Simulation summary

DFT (PBE) run on ordered Ga0.5In0.5N [Cm] finished: cell volume = 332.4 Å³, number of atoms in the cell = 24
DFT (PBEsol) run on Te-I finished: unit cell volume (3 atoms) = 95.14 Å³
DFT (PBEsol) run on RuAsSb [Pmn21] finished: unit-cell volume = 112.6 Å³, number of atoms in the cell = 6
DFT (PBEsol) run on SnSi4Ge5 [Cm] finished: unit-cell volume (20 atoms) = 449.7 Å³
DFT (r2SCAN) run on Sc4Hf2C3S3 [C2/c] finished: volume of the unit cell (Z = 4) = 726.2 Å³, volume per atom = 15.13 Å³
DFT (PBEsol) run on IrRh2 [I4/mmm] finished: unit cell volume = 82.13 Å³, number of atoms in the cell = 6
PBEsol+SOC run on LiRuGa2 [Fm-3m] finished: cell volume = 214.6 Å³, number of atoms in the cell = 16
DFT (r2SCAN) run on Hf4AgHg2N2 [P2/m] finished: unit cell volume (18 atoms) = 303.3 Å³
DFT (r2SCAN) run on SrEuMgWO6 [F-43m] finished: unit cell volume = 492.4 Å³, number of atoms in the cell = 40, volume per atom = 12.31 Å³
DFT (r2SCAN) run on alpha-NaS finished: unit-cell volume (12 atoms) = 264.3 Å³
DFT (r2SCAN) run on CaMg5Pd2 [Amm2] finished: unit cell volume (Z = 2) = 342.6 Å³
r²SCAN+rVV10 run on C10H12ClNO [P-1] finished: cell volume V (50 atoms) = 459.0 Å³
r²SCAN+rVV10 run on YPt2Ge [P63/mmc] finished: cell volume (8 atoms) = 147.2 Å³, volume per atom = 18.40 Å³
DFT (r2SCAN) run on Gd2CCl [R-3m] finished: unit cell volume (hexagonal axes, 12 atoms) = 243.4 Å³, volume per atom = 20.28 Å³
DFT (PBEsol) run on TaOsC [P3] finished: conventional cell volume = 441.4 Å³, number of atoms in the cell = 36
vdW-DF2 run on HfFe4Zn2Ge [P4/mmm] (remark: doubtful: it relaxed to a cell whose proportions differ from the given one's by over 8%) finished: unit-cell volume (8 atoms) = 111.2 Å³